{"formula": "orthorhombic Cu2GeS3", "sg": "Cmc2_1, no. 36", "xc": "r²SCAN", "maximum phonon frequency [cm^-1]": 421, "highest LO phonon frequency at Γ [cm^-1]": 418, "mean phonon frequency [cm^-1]": 208, "ΘD from the first moment of the phonon DOS [K]": 398, "widest gap in the phonon density of states [cm^-1]": 61, "phonon zero-point energy EZP [meV/atom]": 38.6, "measured": "Cu2GeS3 (Cc): Debye temperature 254 K (300 K)"}
{"formula": "monoclinic CaC2-III", "xc": "r²SCAN", "maximum phonon frequency [cm^-1]": 1933, "mean phonon frequency [cm^-1]": 420, "ΘD from the first moment of the phonon DOS [K]": 806, "widest gap in the phonon density of states [cm^-1]": 1505, "phonon zero-point energy EZP [meV/atom]": 78.1, "constant-volume specific heat capacity at 298 K [kJ/(kg K)]": 0.928}
{"formula": "rhombohedral BaMg(SO4)2", "sg": "R-3, no. 148", "xc": "r²SCAN", "maximum phonon frequency [cm^-1]": 1223, "highest LO phonon frequency at Γ [cm^-1]": 1220, "mean phonon frequency [cm^-1]": 492, "ΘD from the first moment of the phonon DOS [K]": 944, "widest gap in the phonon density of states [cm^-1]": 343, "phonon zero-point energy EZP [meV/atom]": 91.5}
{"formula": "hexagonal CdS", "sg": "P6_3mc, no. 186", "xc": "r2SCAN+rVV10", "maximum phonon frequency [cm^-1]": 301, "mean phonon frequency [cm^-1]": 175, "ΘD from the first moment of the phonon DOS [K]": 335, "widest gap in the phonon density of states [cm^-1]": 87, "phonon zero-point energy EZP [meV/atom]": 32.5, "constant-volume specific heat capacity at 298 K [kJ/(kg K)]": 0.320, "measured": "CdS (hexagonal, P63mc): Debye temperature 215 K"}
{"formula": "orthorhombic BaSr2PdO5", "sg": "Immm, no. 71", "xc": "r²SCAN", "remark": "has imaginary modes; may be too low, without LO-TO splitting", "maximum phonon frequency [cm^-1]": 763}
{"formula": "orthorhombic TbPS", "sg": "Pnma, no. 62", "xc": "r²SCAN", "maximum phonon frequency [cm^-1]": 425, "mean phonon frequency [cm^-1]": 213, "ΘD from the first moment of the phonon DOS [K]": 409, "widest gap in the phonon density of states [cm^-1]": 41, "phonon zero-point energy EZP [meV/atom]": 39.7, "constant-volume specific heat capacity at 298 K [kJ/(kg K)]": 0.304}
{"formula": "triclinic Ba2BiZrO6", "sg": "P-1, no. 2", "xc": "r²SCAN", "remark": "has imaginary modes; may be too low, without LO-TO splitting", "maximum phonon frequency [cm^-1]": 712}
{"formula": "orthorhombic Ga2Al2As2O9", "sg": "Pbam, no. 55", "xc": "r²SCAN", "maximum phonon frequency [cm^-1]": 952, "highest LO phonon frequency at Γ [cm^-1]": 952, "mean phonon frequency [cm^-1]": 415, "ΘD from the first moment of the phonon DOS [K]": 797, "widest gap in the phonon density of states [cm^-1]": 67, "phonon zero-point energy EZP [meV/atom]": 77.2}
{"formula": "triclinic HfTiO4", "sg": "P1, no. 1", "xc": "r²SCAN", "maximum phonon frequency [cm^-1]": 819, "highest LO phonon frequency at Γ [cm^-1]": 810, "mean phonon frequency [cm^-1]": 375, "ΘD from the first moment of the phonon DOS [K]": 719, "widest gap in the phonon density of states [cm^-1]": 12, "phonon zero-point energy EZP [meV/atom]": 69.7}
{"formula": "orthorhombic GaCl2", "sg": "Pnna, no. 52", "xc": "r2SCAN+rVV10", "maximum phonon frequency [cm^-1]": 394, "highest LO phonon frequency at Γ [cm^-1]": 394, "mean phonon frequency [cm^-1]": 150, "ΘD from the first moment of the phonon DOS [K]": 287, "widest gap in the phonon density of states [cm^-1]": 160, "phonon zero-point energy EZP [meV/atom]": 27.8}
{"formula": "orthorhombic As2S5", "sg": "Fdd2, no. 43", "xc": "r2SCAN+rVV10", "maximum phonon frequency [cm^-1]": 507}
{"formula": "BaCO3", "sg": "R3m", "xc": "r²SCAN", "maximum phonon frequency [cm^-1]": 1525, "highest LO phonon frequency at Γ [cm^-1]": 1525, "mean phonon frequency [cm^-1]": 503, "ΘD from the first moment of the phonon DOS [K]": 965, "widest gap in the phonon density of states [cm^-1]": 426, "phonon zero-point energy EZP [meV/atom]": 93.5}
{"formula": "rhombohedral CaMn2SnO6", "sg": "R3, no. 146", "xc": "r2SCAN+U", "maximum phonon frequency [cm^-1]": 625, "highest LO phonon frequency at Γ [cm^-1]": 612, "mean phonon frequency [cm^-1]": 351, "ΘD from the first moment of the phonon DOS [K]": 673, "widest gap in the phonon density of states [cm^-1]": 27, "phonon zero-point energy EZP [meV/atom]": 65.2}
{"formula": "orthorhombic Mn3Pd5", "sg": "Cmmm, no. 65", "xc": "r²SCAN", "maximum phonon frequency [cm^-1]": 234, "mean phonon frequency [cm^-1]": 151, "ΘD from the first moment of the phonon DOS [K]": 290, "widest gap in the phonon density of states [cm^-1]": 0, "phonon zero-point energy EZP [meV/atom]": 28.1, "constant-volume specific heat capacity at 298 K [kJ/(kg K)]": 0.273}
{"formula": "orthorhombic GaSbO4", "sg": "Cmmm, no. 65", "xc": "r²SCAN", "maximum phonon frequency [cm^-1]": 823, "highest LO phonon frequency at Γ [cm^-1]": 796, "mean phonon frequency [cm^-1]": 407, "ΘD from the first moment of the phonon DOS [K]": 781, "widest gap in the phonon density of states [cm^-1]": 0, "phonon zero-point energy EZP [meV/atom]": 75.7}
{"formula": "KNd2NbO6", "sg": "C2/m", "xc": "r²SCAN", "maximum phonon frequency [cm^-1]": 841, "highest LO phonon frequency at Γ [cm^-1]": 841, "mean phonon frequency [cm^-1]": 315, "ΘD from the first moment of the phonon DOS [K]": 604, "widest gap in the phonon density of states [cm^-1]": 47, "phonon zero-point energy EZP [meV/atom]": 58.6}
{"formula": "monoclinic BaCaFeN2", "sg": "C2/m, no. 12", "xc": "r²SCAN", "maximum phonon frequency [cm^-1]": 663, "highest LO phonon frequency at Γ [cm^-1]": 663, "mean phonon frequency [cm^-1]": 270, "ΘD from the first moment of the phonon DOS [K]": 519, "widest gap in the phonon density of states [cm^-1]": 87, "phonon zero-point energy EZP [meV/atom]": 50.3}
{"formula": "tetragonal Hg4BeSe5", "sg": "I-4, no. 82", "xc": "r2SCAN+rVV10", "remark": "may be too low, without LO-TO splitting", "maximum phonon frequency [cm^-1]": 461}
{"formula": "rhombohedral CaMnSe2", "sg": "R-3m, no. 166", "xc": "r²SCAN", "maximum phonon frequency [cm^-1]": 269, "mean phonon frequency [cm^-1]": 137, "ΘD from the first moment of the phonon DOS [K]": 263, "widest gap in the phonon density of states [cm^-1]": 0, "phonon zero-point energy EZP [meV/atom]": 25.5, "constant-volume specific heat capacity at 298 K [kJ/(kg K)]": 0.379}
{"formula": "tetragonal AgIn3As2Se2", "sg": "P-4m2, no. 115", "xc": "r2SCAN+rVV10", "remark": "may be too low, without LO-TO splitting", "maximum phonon frequency [cm^-1]": 236}
{"formula": "tetragonal YbRu2P2", "sg": "I4/mmm, no. 139", "xc": "r²SCAN", "maximum phonon frequency [cm^-1]": 408, "mean phonon frequency [cm^-1]": 227, "ΘD from the first moment of the phonon DOS [K]": 436, "widest gap in the phonon density of states [cm^-1]": 72, "phonon zero-point energy EZP [meV/atom]": 42.3, "constant-volume specific heat capacity at 298 K [kJ/(kg K)]": 0.254}
{"formula": "AgB3O5", "sg": "Pna21", "xc": "r²SCAN", "maximum phonon frequency [cm^-1]": 1489, "mean phonon frequency [cm^-1]": 630, "ΘD from the first moment of the phonon DOS [K]": 1209, "widest gap in the phonon density of states [cm^-1]": 51, "phonon zero-point energy EZP [meV/atom]": 117.2, "constant-volume specific heat capacity at 298 K [kJ/(kg K)]": 0.545}
{"formula": "Ca3Rh2Ge3O12 garnet", "xc": "r²SCAN", "maximum phonon frequency [cm^-1]": 798, "mean phonon frequency [cm^-1]": 385, "ΘD from the first moment of the phonon DOS [K]": 739, "widest gap in the phonon density of states [cm^-1]": 80, "phonon zero-point energy EZP [meV/atom]": 71.7, "constant-volume specific heat capacity at 298 K [kJ/(kg K)]": 0.502}
{"formula": "tetragonal Fe2Co3", "sg": "I4/mmm, no. 139", "xc": "r²SCAN", "maximum phonon frequency [cm^-1]": 324, "mean phonon frequency [cm^-1]": 230, "ΘD from the first moment of the phonon DOS [K]": 441, "widest gap in the phonon density of states [cm^-1]": 0, "phonon zero-point energy EZP [meV/atom]": 42.8, "constant-volume specific heat capacity at 298 K [kJ/(kg K)]": 0.389}
{"formula": "orthorhombic FeN2", "sg": "Pnnm, no. 58", "xc": "r²SCAN", "maximum phonon frequency [cm^-1]": 1109, "mean phonon frequency [cm^-1]": 502, "ΘD from the first moment of the phonon DOS [K]": 963, "widest gap in the phonon density of states [cm^-1]": 311, "phonon zero-point energy EZP [meV/atom]": 93.3, "constant-volume specific heat capacity at 298 K [kJ/(kg K)]": 0.568}
{"formula": "monoclinic WO3", "sg": "P2_1/c, no. 14", "xc": "r²SCAN", "maximum phonon frequency [cm^-1]": 1072, "mean phonon frequency [cm^-1]": 405, "ΘD from the first moment of the phonon DOS [K]": 776, "widest gap in the phonon density of states [cm^-1]": 144, "phonon zero-point energy EZP [meV/atom]": 75.3, "constant-volume specific heat capacity at 298 K [kJ/(kg K)]": 0.312, "measured": "WO3 (phase not stated): Debye temperature 380 K (1 to 55 K, calorimetric, heat capacity)"}
{"formula": "orthorhombic Lu3AlO6", "sg": "Cmc2_1, no. 36", "xc": "r²SCAN", "maximum phonon frequency [cm^-1]": 808, "highest LO phonon frequency at Γ [cm^-1]": 808, "mean phonon frequency [cm^-1]": 360, "ΘD from the first moment of the phonon DOS [K]": 690, "widest gap in the phonon density of states [cm^-1]": 27, "phonon zero-point energy EZP [meV/atom]": 66.9}
{"formula": "monoclinic Cs6InAs3", "sg": "P2_1/m, no. 11", "xc": "r2SCAN+rVV10", "maximum phonon frequency [cm^-1]": 224, "highest LO phonon frequency at Γ [cm^-1]": 224, "mean phonon frequency [cm^-1]": 76, "ΘD from the first moment of the phonon DOS [K]": 146, "widest gap in the phonon density of states [cm^-1]": 63, "phonon zero-point energy EZP [meV/atom]": 14.2}
{"formula": "triclinic BaCo4InO7", "sg": "P1, no. 1", "xc": "r2SCAN+U", "maximum phonon frequency [cm^-1]": 657, "highest LO phonon frequency at Γ [cm^-1]": 650, "mean phonon frequency [cm^-1]": 302, "ΘD from the first moment of the phonon DOS [K]": 579, "widest gap in the phonon density of states [cm^-1]": 82, "phonon zero-point energy EZP [meV/atom]": 56.1}
{"formula": "tetragonal Cs2KMnF6", "sg": "I4/mmm, no. 139", "xc": "r2SCAN+U", "maximum phonon frequency [cm^-1]": 592, "highest LO phonon frequency at Γ [cm^-1]": 592, "mean phonon frequency [cm^-1]": 200, "ΘD from the first moment of the phonon DOS [K]": 385, "widest gap in the phonon density of states [cm^-1]": 122, "phonon zero-point energy EZP [meV/atom]": 37.3}
{"formula": "cubic Sc4Rh7Ge6", "sg": "Im-3m, no. 229", "xc": "r²SCAN", "maximum phonon frequency [cm^-1]": 284, "mean phonon frequency [cm^-1]": 178, "ΘD from the first moment of the phonon DOS [K]": 342, "widest gap in the phonon density of states [cm^-1]": 0, "phonon zero-point energy EZP [meV/atom]": 33.1, "constant-volume specific heat capacity at 298 K [kJ/(kg K)]": 0.297}
{"formula": "hexagonal Zr5Ge3", "sg": "P6_3/mcm, no. 193", "xc": "r²SCAN", "maximum phonon frequency [cm^-1]": 298, "mean phonon frequency [cm^-1]": 172, "ΘD from the first moment of the phonon DOS [K]": 329, "widest gap in the phonon density of states [cm^-1]": 0, "phonon zero-point energy EZP [meV/atom]": 31.9, "constant-volume specific heat capacity at 298 K [kJ/(kg K)]": 0.278}